Computed values

ZrAu4 in I4/m; r2SCAN; Im ε_inter at ħω = 0.5 eV: 27; Im ε_inter at ħω = 0.75 eV: 23; Im ε_inter at ħω = 1 eV: 22; Im ε_inter at ħω = 1.25 eV: 35; Im ε_inter at ħω = 1.5 eV: 37; Im ε_inter at ħω = 2 eV: 22
La6NiRu2Cl3 in C2/m; r2SCAN+rVV10; per-atom electron population of the occupied La(5d) states: 2.0; centre of gravity of the occupied La 5d states with respect to the Fermi energy: -1.88 eV; per-atom electron population of the occupied La(4f) states: 0.2; centre of gravity of the occupied La 4f states with respect to the Fermi energy: -1.76 eV; per-atom electron population of the occupied Ni(3d) states: 8.9; centre of gravity of the occupied Ni 3d states with respect to the Fermi energy: -1.95 eV
Pt4Ni5 in C2/m, (110) surface, 6.7-Å-thick slab; PBEsol+DMFT; largest lasting magnetic moment of any d shell in the paramagnetic regime: 0.792 μ_B; maximum equal-time d-shell moment: 1.076 μ_B
LiBaIn in I4/mmm; r2SCAN; Im ε_inter at ħω = 3 eV: 6.5; Im ε_inter at ħω = 5 eV: 3.6
Ni3Si in contact with GaN(000-1); r2SCAN with HSE06 band edges (remark: this method failed its lab check); Schottky barrier Φn: 0.33 eV; Schottky barrier Φp: 2.83 eV
AgCrUS4 in Imma; r2SCAN; magnetic moment per atom: 0.71 μB/atom
KCuNpS3 in Cmcm, (010) surface, K-terminated, with 2 S beneath, from the bulk band edges; r2SCAN; E_vac − E_CBM: 2.15 eV
Ag2GeS3 in Cmc21; AMSET (on r2SCAN's bands); μe in the photodiode: 245.2 cm² V⁻¹ s⁻¹; hole mobility in the photodiode: 14.9 cm² V⁻¹ s⁻¹